{"compound": "B-tantalum(V) oxide", "system": "N atom occupying an O lattice site (NO), 8f site at (0.11, 0.45, 0.97), most favorable growth conditions for the defect", "method": "r2SCAN with HSE06 band edges", "formation energy at the VBM for charge state +3 [eV]": -3.11, "formation energy at the VBM for charge state +2 [eV]": -1.45, "formation energy at the VBM for charge state 0 [eV]": 2.70, "formation energy at the VBM for charge state -1 [eV]": 4.65}
{"compound": "LaBiO₄ (lanthanum bismuth oxide)", "space_group": "C2/c, no. 15", "system": "Fe atom occupying a Bi lattice site (FeBi), assuming phase equilibrium with the bulk decomposition products", "method": "r2SCAN with HSE06 band edges", "remark": "further charges may be stable", "formation energy at the VBM for charge state +1 [eV]": 0.05, "formation energy at the VBM for charge state 0 [eV]": 1.48, "formation energy at the VBM for charge state -1 [eV]": 3.77, "formation energy at the VBM for charge state -2 [eV]": 6.19}
{"compound": "CsTmS₂ (cesium thulium sulfide)", "space_group": "R3̄m, no. 166", "system": "Ba atom occupying a Cs lattice site (BaCs), under the most favorable growth conditions for the defect", "method": "r2SCAN+rVV10 with HSE06 band edges", "formation energy at the VBM for charge state +1 [eV]": -1.97, "formation energy at the VBM for charge state 0 [eV]": 0.99}
{"compound": "zinc-blende GeSi", "space_group": "F-43m", "system": "interstitial As, in the growth that favours it most", "method": "r2SCAN with HSE06 band edges", "formation energy at the VBM for charge state 0 [eV]": 4.14, "formation energy at the VBM for charge state -1 [eV]": 4.77, "formation energy at the VBM for charge state -2 [eV]": 6.47, "formation energy at the VBM for charge state -3 [eV]": 7.70}